DFT results

r2SCAN predicts that monoclinic CaPb4Te2Se3 (Cm) has a cell volume (Z = 2) of 624.3 Å³.
r2SCAN predicts that tetragonal Mg2Rh2Ga (P4/mbm) has a cell volume (Z = 2) of 163.7 Å³.
PBEsol gives monoclinic ordered In0.6Ga0.4Sb (C2/m) a unit cell volume (20 atoms) of 514.4 Å³.
r2SCAN predicts that monoclinic RbKS6 (C2/m) has a unit cell volume of 456.4 Å³ and a number of formula units Z of 2.
optB86b-vdW gives rhombohedral WNb3C3 (R3m) a unit cell volume (hexagonal axes) of 253.3 Å³ and a number of atoms in the cell of 21.
r2SCAN predicts that orthorhombic Sc2WBiO8 (Cmmm) has a cell volume V of 300.5 Å³ and a number of atoms in the cell of 24.
r2SCAN+rVV10 predicts that orthorhombic bismuth(III) selenide (Bi2Se3) (P212121) has a volume of the conventional unit cell (Z = 4) of 586.0 Å³ and a volume per atom of 29.30 Å³.
PBEsol gives tetragonal KScHf2O6 (P4/mmm) a unit cell volume (10 atoms) of 130.1 Å³ and a volume per atom of 13.01 Å³.
r2SCAN gives KIn2ClBr2 (I4/mmm) a unit-cell volume (Z = 2) of 419.5 Å³.
r2SCAN predicts that orthorhombic Sr3Mg2Au3Sn (Amm2) has a unit-cell volume (Z = 2) of 475.7 Å³.
PBE+D3 predicts that cubic Li2AuGe (F-43m) has a unit cell volume of 229.9 Å³ and a number of formula units Z of 4.
r2SCAN+rVV10 predicts that orthorhombic Hg(SCN)Cl (Pnma) has a cell volume of 421.0 Å³, a number of atoms in the cell of 20 and a volume per atom of 21.05 Å³.
optPBE-vdW predicts that triclinic Ti2Ta2Cr (P-1) has a unit-cell volume (5 atoms) of 82.19 Å³.
PBE gives monoclinic MnBO3 (C2/c) a unit cell volume (20 atoms) of 187.0 Å³.
PBEsol gives orthorhombic CeNi4Ga (Cmmm) a unit cell volume (Z = 2) of 164.9 Å³.
r2SCAN predicts that tetragonal Pb3Hg3S2Te4 (P4mm) has a unit-cell volume of 359.4 Å³ and a number of formula units Z of 1.
r2SCAN gives orthorhombic Li3NbO3 (Pmn21) a unit cell volume (70 atoms) of 644.0 Å³.
PBEsol predicts that HfMoN2 (P-6m2) has a unit-cell volume of 86.32 Å³ and a number of formula units Z of 2.
PBEsol gives tetragonal Li4SrN2 (I41/amd) a cell volume V of 381.7 Å³ and a number of formula units Z of 4.
PBE gives orthorhombic BaSrEr2Se3S2 (Cmc21) a unit cell volume of 1029 Å³ and a number of formula units Z of 4.
r2SCAN+rVV10 predicts that tetragonal Fr2PtH2 (I4/mmm) has a conventional cell volume of 264.2 Å³, a number of formula units Z of 2 and a volume per atom of 26.42 Å³.
r2SCAN gives tetragonal Zr2Ga (I4/mcm) a unit-cell volume (Z = 4) of 244.2 Å³.
SCAN+rVV10 gives orthorhombic TaTi3Si8 (C222) a volume of the unit cell of 336.1 Å³ and a number of formula units Z of 2.
r2SCAN+U gives Ba5Co5O14 (C2) a volume of the unit cell (Z = 2) of 660.5 Å³.